{"compound": "intermetallic CoBe4Al", "space_group": "No. 216", "method": "r2SCAN with the gap of HSE06, with independent particles", "film k at 365 nm": 2.69, "365 nm refractive index (RI) of the film": 3.85}
{"compound": "FeSi4P4", "space_group": "No. 1", "system": "T = 600 K", "method": "r²SCAN", "phonon frequency below which 50% of the heat is carried [cm⁻¹]": 110, "phonon frequency below which 90% of the heat is carried [cm⁻¹]": 207}
{"compound": "C20H17O2P", "space_group": "No. 9", "method": "r2SCAN+rVV10", "principal EFG component V_zz at the P site [×10²¹ V/m²]": -0.68, "quadrupole asymmetry parameter for phosphorus": 0.66}
{"compound": "orthorhombic Cu3LaBa2O7", "system": "(100)-oriented surface, Ba2LaO2-terminated, with Cu3O5 beneath and, on the other side, Cu3O5-terminated, with Ba2LaO2 beneath", "method": "r²SCAN", "average surface energy [J/m2]": 1.30, "mean tensile surface stress averaged over in-plane directions [N/m]": 1.2}
{"compound": "intermetallic Sc4CoRu2Ga", "space_group": "No. 166", "method": "r²SCAN", "G-modulus [GPa]": 47.6, "Young's modulus (Y) [GPa]": 126, "ν": 0.32, "crystal density [g cm⁻³]": 6.35, "bulk modulus B [GPa]": 120, "universal anisotropy factor A_U": 0.34}
{"compound": "cinnabar-type HgTe", "system": "-1.2% axial strain in the [0001] direction", "method": "HSE03", "strong-absorption edge at α = 10 × 10⁴ cm⁻¹ [eV]": 2.111, "spectral reflectance at 589 nm [%]": 45.29, "refractive index at 589 nm": 5.077, "589 nm extinction coefficient": 0.434, "refractive index at 193 nm": 1.128, "193 nm extinction coefficient": 1.658, "observed": "unstrained HgTe (F-43m): refractive index 3.7"}
{"compound": "Mg (0001) on top of LaPt2 (111)", "method": "r2SCAN+rVV10", "shortest interfacial contact distance [Å]": 2.71, "ΔΦ (film relative to the substrate) [eV]": -0.0211}
{"compound": "LiPr4CuO8 (lithium praseodymium copper oxide)", "space_group": "No. 65", "method": "HSE", "remark": "4f levels left out", "calculated minimum direct band gap [eV]": 2.89}
{"compound": "La2YGa", "space_group": "P4/mmm", "method": "SCAN+rVV10", "V/N [Å3/atom]": 28.2}
{"compound": "InGeSe3", "space_group": "No. 162", "system": "p-type conduction", "method": "HSE06+SOC", "S (300 K, doping 1e+18 cm⁻³) [μV K⁻¹]": 602, "S (300 K, doping 1e+19 cm⁻³) [μV K⁻¹]": 404, "S (300 K, doping 1e+20 cm⁻³) [μV K⁻¹]": 208, "S (300 K, doping 1e+21 cm⁻³) [μV K⁻¹]": 53}
{"compound": "BaB2S4", "space_group": "Cc", "method": "r²SCAN", "remark": "signs depend on the cell's orientation", "Pockels tensor component r21 [pm/V]": 2.36, "Pockels tensor component r62 [pm/V]": 2.31, "Pockels tensor component r13 [pm/V]": 1.71, "Pockels tensor component r11 [pm/V]": -1.66, "Pockels tensor component r51 [pm/V]": 1.58, "Pockels tensor component r53 [pm/V]": -1.56}
{"compound": "ScBO3", "space_group": "No. 63", "method": "r²SCAN", "crystal density [g cm⁻³]": 3.30, "cohesive energy (E_coh) [eV atom⁻¹]": 6.99, "observed": "ScBO3 (calcite type, R-3c): density 3.45 g/cm³"}